Within r2SCAN, rhombohedral AlNi₆Ca₂Si (R3̄) is found to have a formation energy per atom of -0.3 eV/atom. Within r²SCAN+rVV10 shifted to the HSE06 gap, monoclinic InNaCs₂Br₄ (P2/m) is found to have a direct optical absorption onset E_onset at 1 μm⁻¹ of 3.74 eV, a calculated absorption edge offset above E_g of 0.29 eV, a direct optical absorption onset E_onset at 10 μm⁻¹ of 4.10 eV, an α at 589 nm (direct transitions only) of 0.00 per μm and a theoretical maximum power conversion efficiency of a 0.5 μm thick solar cell from direct absorption of 0.4 %. Within r2SCAN, the (001) facet of tetragonal SrLiN (P4₂/mmc) (terminated by a half-occupied layer of LiN over Sr, from the bulk band edges) is found to have a conduction band minimum below the vacuum level of 1.5 eV. Within r2SCAN, Ca8IrBi2 (C2/m) is found to have a calculated electronic band gap of 0.0 eV.